First-principles data

When Hg4SSeTe2 (No. 5) is calculated with DFT (PBEsol), the cell volume V is 491.4 Å³ and the number of formula units Z is 2.
We ran DFT (r2SCAN) on CaHfAu2 (No. 123) and found that its cell volume V (Z = 1) is 86.44 Å³.
When Mg3TiAg4 (No. 123) is calculated with SOGGA, the cell volume V (Z = 1) is 138.4 Å³.
We ran rVV10 on Nb2SeS3 (No. 164) and found that its cell volume V is 248.1 Å³, its number of formula units Z is 2 and its volume per atom is 20.67 Å³.
We ran hybrid DFT (HSE06) on TaPd2Au (No. 139) and found that its cell volume V (8 atoms) is 125.8 Å³.
We ran DFT (r2SCAN) on LaF (No. 14) and found that its cell volume V is 1447 Å³, its number of formula units Z is 32 and its volume per atom is 22.61 Å³.
When Ag4ZnIn2 (No. 12) is calculated with DFT (r2SCAN), the cell volume V is 269.6 Å³ and the number of formula units Z is 2.
We ran DFT (r2SCAN) on HfMoN2 (P-6m2) and found that its cell volume V is 43.61 Å³ and its number of atoms in the cell is 4.
We ran DFT (r2SCAN) on CuPd6PtS8 (No. 81) and found that its cell volume V is 276.0 Å³, its number of formula units Z is 1 and its volume per atom is 17.25 Å³.
When BaLa2S4 (I-42d) is calculated with DFT (r2SCAN), the cell volume V (Z = 4) is 721.0 Å³.
We ran DFT (PBEsol) on HfB2O5 (No. 14) and found that its cell volume V (Z = 4) is 270.7 Å³ and its volume per atom is 8.460 Å³.
We ran OFR2 on Au2InAlS2Se2 (C2) and found that its cell volume V is 385.5 Å³ and its number of formula units Z is 2.
When InGaZnO4 (No. 160) is calculated with DFT (PBEsol), the cell volume V (hexagonal axes) is 244.5 Å³ and the number of formula units Z is 3.
When Mn4NiPt3 (I4/mmm) is calculated with DFT (r2SCAN), the cell volume V is 225.4 Å³, the number of atoms in the cell is 16 and the volume per atom is 14.09 Å³.
We ran r2SCAN+rVV10 on Ag2HgSiS4 (I-42m) and found that its cell volume V (16 atoms) is 352.8 Å³ and its volume per atom is 22.05 Å³.
When Tl2PuO4 (No. 12) is calculated with DFT (r2SCAN), the cell volume V (Z = 2) is 260.8 Å³ and the volume per atom is 18.63 Å³.
We ran DFT (r2SCAN) on Ta3Mo2Os (P-3m1) and found that its cell volume V (6 atoms) is 98.16 Å³ and its volume per atom is 16.36 Å³.
We ran DFT (LDA) on Au and found that its cell volume V is 67.50 Å³ and its number of atoms in the cell is 4.
When TiMoN2 (No. 164) is calculated with MACE-MPA-0 (machine-learned potential), the cell volume V (4 atoms) is 39.66 Å³.
We ran PET-OMAD-S (machine-learned potential) on Pt2GeSi (No. 31) and found that its cell volume V is 124.0 Å³ and its number of formula units Z is 2.
We ran r2SCAN+rVV10 on La2NiSnS6 (P21/c) and found that its cell volume V (20 atoms) is 435.2 Å³.
We ran DFT (r2SCAN) on NiTi3N4 (No. 221) and found that its cell volume V is 74.40 Å³, its number of atoms in the cell is 8 and its volume per atom is 9.300 Å³.
When Y3InN (No. 221) is calculated with hybrid DFT (HSE06), the cell volume V is 110.7 Å³ and the number of formula units Z is 1.
When NaLiAu2Pb2Te4 (No. 3) is calculated with DFT (PBEsol), the cell volume V is 293.4 Å³ and the number of formula units Z is 1.